Calculated properties

MgFe<sub>2</sub>O<sub>4</sub> (space group No. 74)
functional: r2SCAN+U
elastic constant (C44): 99.6 GPa
elastic constant (C55): 102 GPa
elastic constant (C66): 62.7 GPa

SiTe<sub>2</sub> (space group No. 72)
functional: r2SCAN+rVV10
elastic constant (C44): 4.6 GPa
elastic constant (C55): -0.3 GPa
elastic constant (C66): 13.5 GPa

SrAgScS3 (space group P21/m)
functional: r²SCAN
elastic constant (C46): 2.5 GPa

Fe7Ni3 (space group C2/m)
functional: r²SCAN
elastic constant (C11): 259 GPa
elastic constant (C12): 172 GPa
elastic constant (C13): 125 GPa
elastic constant (C22): 216 GPa
elastic constant (C23): 175 GPa
elastic constant (C33): 255 GPa